We ran DFT-r2SCAN on YAgSSe in P21 and found that its bulk elastic modulus is 65 GPa.
When LaCrAsO in P4/nmm is calculated with DFT-r2SCAN, the reflectance at 450 nm is 27 %, the reflectance at 550 nm is 25 %, the reflectance at 633 nm is 28 % and the reflectance at 650 nm is 28 %.
When CoAl6 in R-3m (non-spin-polarized) is calculated with DFT-PBEsol, the cell parameter a is 2.810 Å, the c is 45.88 Å, the density is 3.506 g/cm^3 and the nearest-neighbor distance averaged over all atoms is 2.642 Å.
When RbLiBiF6 in P-31c is calculated with DFT-r2SCAN, the V_zz(F) is 10.8 ×10²¹ V/m² and the asymmetry parameter η of the F EFG tensor is 0.12.